Computed values

Q: What does PBEsol+D3 give for B2PSb (R3m)?
A: The unit cell volume (hexagonal axes) is 176.7 Å³, the number of atoms in the cell is 12 and the volume per atom is 14.73 Å³.

Q: What does MACE-MPA-0 (machine-learned potential) give for RbO2Cl (Cmcm)?
A: The unit cell volume (Z = 4) is 340.1 Å³ and the volume per atom is 21.25 Å³.

Task: estimate the DFT (PBEsol) result for VP (vanadium phosphide) (P-6m2).
Answer: unit cell volume 25.78 Å³, number of formula units Z 1 and volume per atom 12.89 Å³

Task: estimate the r2SCAN+U result for MgCu3O4 (Pmm2).
Answer: unit cell volume 238.3 Å³ and number of atoms in the cell 24

Task: estimate the rev-vdW-DF2 result for InAsTe3 (P21/m).
Answer: unit cell volume (Z = 2) 299.8 Å³ and volume per atom 29.98 Å³

Q: What does DFT (PBE) give for lithium azide (LiN3) (C2/m)?
A: The unit cell volume (Z = 2) is 91.28 Å³ and the volume per atom is 11.41 Å³.

Task: estimate the r2SCAN+U+rVV10 result for ScMnCsCl6 (P312).
Answer: unit cell volume (Z = 1) 284.4 Å³

Q: What does HISS give for ordered Ta0.2Nb0.8N (P-6m2)?
A: The unit cell volume (10 atoms) is 105.8 Å³.

Q: What does r2SCAN+rVV10 give for ScAuTe2 (P-3m1)?
A: The unit cell volume (Z = 1) is 102.6 Å³.

Task: estimate the HSEsol result for half-Heusler BiPdLa.
Answer: unit cell volume 319.4 Å³ and number of atoms in the cell 12

Q: What does SCAN give for Ga2PSb (P-4m2)?
A: The unit cell volume is 96.95 Å³, the number of formula units Z is 1 and the volume per atom is 24.24 Å³.

Task: estimate the HSE06 hybrid DFT result for La4O5Te (P-3m1).
Answer: unit cell volume (Z = 1) 191.6 Å³